Simulation summary

formula & symmetry & system & method & remark & result \\
\hline
Al$_3$CuSe$_5$ & P1 & electrons in the conduction band & HSE06 + spin-orbit coupling & - & highest power factor normalised by the relaxation time at 300 K with a Seebeck coefficient of magnitude no less than 100 microvolts per K 2.4 ×10¹⁰ W/(m K² s) \\
C13H11NNiO6 & P-1 & - & r²SCAN+rVV10 & - & effective mass of holes in a direction inclined at 10° to [111] 26 m₀ \\
CrLi$_2$O$_7$P$_2$ & P2$_1$ & - & r²SCAN+U & - & depth of the other spin channel's band edge below the valence band maximum 2.62 eV; width of the fully spin-polarized energy window above the CBM 0.75 eV \\
O$_6$SrTa$_2$ & C2/m & - & r2SCAN meta-GGA & - & E$_f$ -3.2 eV atom⁻¹ \\
Zn5TeSe4 & I-4m2 & Te on Zn's site, site 4e at 0 0 0.19 & r²SCAN with HSE06 band edges & further charges may be stable & number of unpaired spins in charge state +2 0.00; number of unpaired spins in charge state +1 1; number of unpaired spins in charge state 0 0.00; number of unpaired spins in charge state -2 0.00 \\
AsPSnZn & I2$_1$2$_1$2$_1$ & - & r2SCAN meta-GGA & - & square root of the per-axis mean-square displacement (MSD) of Zn at 0 K 0.048 Å; square root of the per-axis mean-square displacement (MSD) of Sn at 0 K 0.038 Å; square root of the per-axis mean-square displacement (MSD) of As at 0 K 0.041 Å; square root of the per-axis mean-square displacement (MSD) of P at 0 K 0.049 Å \\
alpha-N$_5$P$_3$ & C2/c & - & r2SCAN meta-GGA & without LO-TO splitting & highest phonon wavenumber at q = 0 (without LO–TO splitting) 1406 cm⁻¹ \\
Bi$_2$K$_2$Pb & C2/m & - & r²SCAN+rVV10 & - & volume 38 Å³/atom \\
CdZn2S3 & I-4m2 & +2.25% biaxial strain in the (001) plane & PBE0 & - & theoretical minimum vertical band gap 3.397 eV \\
Zn3Se2S & Cc & - & r2SCAN meta-GGA & - & highest linear electro-optical (Pockels) coefficient 2.56 pm/V; max. electro-optic FOM (n³r) 38.4 pm/V; largest n³r divided by the dielectric constant along the field 4.18 pm/V \\
K3LiPa2Se6 & C2/m & - & r²SCAN+rVV10 shifted to the HSE06 gap & - & refractive index along c* at a wavelength of 589 nm 2.18; refractive index along the b axis at 589 nm 2.32; n (E ∥ a, λ = 589 nm) 2.32 \\
F$_8$Ge$_2$Np & C2/m & - & r²SCAN+rVV10 & - & saturation magnetisation μ_0M_s 0.22 T \\
LaIr2Al10 & Cmcm & - & r2SCAN meta-GGA & - & imaginary part of the dielectric constant due to interband transitions at 3 eV 19; imaginary part of the dielectric constant due to interband transitions at 5 eV 10 \\
Ni$_9$Pt & P4/mmm & double counting: fixed, bands: pbesol, kelvin: 600 & PBEsol+DMFT at 600 K with a fixed double counting, paramagnetic & - & charge gap of the paramagnetic DMFT solution 0.0 eV; m*/m$_{DFT}$ from DMFT 2.04; DMFT Sommerfeld coefficient per mole of formula units 172.9 mJ/(mol K²); largest persistent on-site moment along one axis in the paramagnetic DMFT solution 0.33 μB; highest DMFT-calculated instantaneous local moment along the quantization axis 1.05 μB \\
BaGa2Se4 & I422 & at 300 K & r²SCAN+rVV10 & - & lattice thermal conductivity 2.8 W/m·K; isotopically pure lattice thermal conductivity 2.8 W/m·K; lattice thermal conductivity κ$_L$ for 100 nm grains 2.0 W/m·K; phonon thermal diffusivity D$_{ph}$ 2.0 mm²/s; isochoric volumetric heat capacity 1.38 MJ/(m³ K); heat-capacity-weighted phonon–phonon linewidth in per cent of frequency 1.6 \\
S$_3$Se$_3$Sn$_2$Zr & P3m1 & - & sX-LDA & - & theoretical energy gap 1.0 eV \\